DFT results

Formula & Space group & System & Theory & Remark & Result \\
\hline
cubic CoCrTi2 & Fm-3m, No. 225 & - & r²SCAN & - & unscreened Drude plasma frequency ħω_p 4.89 eV; lowest volume plasmon energy E_p 15.90 eV; −ε′/ε″ (633 nm) 0.21; solar absorptance α_s (opaque) 43 %; visible transmittance T_vis at a film thickness of 10 nm 25 %; mean imaginary part of the interband dielectric function from 800 to 2500 nm 31 \\
orthorhombic GaAg2Ba6 & Fmmm, No. 69 & - & r2SCAN+rVV10 & - & d(log moment)/d(log volume) 1.19; hydrostatic bulk modulus 16.6 GPa \\
tetragonal Sn2La4Ca2PN & I4/mmm, No. 139 & - & r²SCAN & - & lowest Γ-point phonon frequency excluding acoustic modes (imaginary reported as negative) -26.54 cm-1 \\
RuAl0.733Hf0.267 & Pm-3m & random alloy & r²SCAN & - & volume per atom 14.3 Å³ per atom \\
tetragonal Bi2Ga5AsSb2 & I-4m2, No. 119 & - & PET-OMat-S (machine-learned potential) & - & polycrystalline shear modulus in the Voigt-Reuss-Hill approximation 25.80 GPa; Hill-averaged Young's modulus 63.98 GPa; elastic constant C11 79.29 GPa; elastic constant C12 15.05 GPa; elastic constant C13 29.14 GPa; elastic constant C33 63.54 GPa \\
trigonal NpCdLaO6 & P-31c, No. 163 & - & r²SCAN & - & theoretical min. direct gap 1.24 eV; theoretical E_g^SOC 1.00 eV \\
InAlOCl & Pmmn & - & r²SCAN & - & total magnetic moment per atom 0.00 μB/atom \\
LiRbNa2S2 & P4mm & - & MS2 & - & ΔH_f -1.07 eV per atom \\
triclinic Fe6OF11 & P1, No. 1 & - & r2SCAN+U shifted to the HSE06 gap & - & long-wavelength limit of the optical refractive index n_∞ 1.65; ε_inf 2.72; refractive index at 589 nm 1.68; long-wavelength birefringence 0.119; birefringence at 589 nm 0.158; photon energy at which the direct absorption coefficient reaches 1 μm⁻¹ 1.99 eV \\
triclinic MnZn2RbCl8 & P-1, No. 2 & - & r2SCAN+U+rVV10 & - & rubidium electric field gradient (V_zz) 3.18 ×10²¹ V/m²; asymmetry parameter of the electric field gradient at Rb 0.15; magnitude of the Rb quadrupole coupling constant 10.3 MHz; position of the highest-frequency peak in the rubidium NQR spectrum 5.15 MHz; zinc electric field gradient (V_zz) -4.68 ×10²¹ V/m²; asymmetry parameter of the electric field gradient at Zn 0.51 \\
monoclinic GaSeF & C2/m, No. 12 & - & SevenNet-l3i5+D3(BJ) (machine-learned potential) & without LO-TO splitting & top zone-centre optical mode 460 cm-1 \\
RbDyS2(10-14) (R-3m) on top of YNiSb(110) (F-43m) & - & - & r2SCAN+rVV10 & - & ideal work of separation 0.80 J/m²; shortest interfacial contact distance 2.27 Å; dipole-induced potential shift at the interface -0.96 eV \\
hexagonal LaSiO3F & P-62c, No. 190 & - & r²SCAN & - & n (E ⊥ c) 1.765; refractive index n_c (E ∥ c) 1.764 \\
Cd2STe & P3m1 & - & GGA-PBEsol & - & lowest Γ-point phonon frequency excluding acoustic modes (imaginary reported as negative) 22.76 cm-1 \\
monoclinic SiBrCl & Cc, No. 9 & - & r2SCAN+rVV10 & - & Bader partial charge averaged over Si sites 1.43 e; Bader partial charge averaged over Br sites -0.67 e; Bader partial charge averaged over Cl sites -0.76 e \\
RuAl2 & Fddd & Tl substituting for Al, 25% Tl & r²SCAN & - & unit-cell parameter a 4.890 Å; b lattice parameter 8.346 Å; c 8.994 Å; avg. dopant–NN distance (10 neighbors) 2.756 Å; ΔV/V (per-atom volumes) 11.23 % \\
tetragonal IrNi3Sc2Si4 & P-4m2, No. 115 & - & r²SCAN & - & spectral reflectance R(λ) at 450 nm 48 %; spectral reflectance R(λ) at 550 nm 46 %; spectral reflectance R(λ) at 633 nm 49 %; spectral reflectance R(λ) at 650 nm 50 % \\
hexagonal Os2NaK3O9 & P63/mmc, No. 194 & - & r²SCAN & - & DOS(E_F) (with SOC) 0.21 per eV per atom; cohesive energy E_c including the spin-orbit interaction 4.53 eV per atom \\
Ir2Si/F-terminated diamond(100) interface & - & - & r²SCAN & - & interfacial energy per unit area (γ_int) -2.21 J/m² \\
melilite-type ZnSr2Ge2OS6 & - & - & r²SCAN & - & highest thickness-shear piezoelectric coupling K² 1.7 %; max. e31,f (clamped film) 0.20 C m⁻²; maximum thin-film energy harvesting figure of merit 0.5 GPa \\
tetragonal MnNbSi & P4/nmm, No. 129 & - & r²SCAN & - & L* 78; color coordinate a* -1; b* coordinate in CIELAB colour space 4; C* (CIELAB color) 4 \\
K2SnO3 & Pnma & - & r²SCAN & - & static dielectric constant 8.0 \\
trigonal GaZnAgF6 & P-31c, No. 163 & - & HSE & - & theoretical min. direct gap 4.12 eV; theoretical E_g^SOC 4.04 eV \\
tetragonal SnMgCu2Te4 & I-42m, No. 121 & Cu vacancy, at the defect's most favorable μ limit & r2SCAN+rVV10 with HSE06 band edges & - & charge-state 0 formation energy (E_F at the VB maximum) 0.62 eV; charge-state -1 formation energy (E_F at the VB maximum) 0.68 eV \\